First-principles data

With r2SCAN+rVV10, we obtain for monoclinic Ag$_2$HgGeTeS$_3$ in Cm a unit cell volume (16 atoms) of 390.6 Å³.
With r²SCAN, we obtain for WPtNi6 in P4/mmm a unit cell volume of 93.51 Å³, a number of formula units Z of 1 and a volume per atom of 11.69 Å³.
With r²SCAN, we obtain for MgZrO3 in Imma a conventional cell volume (20 atoms) of 236.9 Å³.
Calculations on tetragonal La$_3$Ru in I-42m with r²SCAN yield a volume of the unit cell (Z = 8) of 953.6 Å³ and a volume per atom of 29.80 Å³.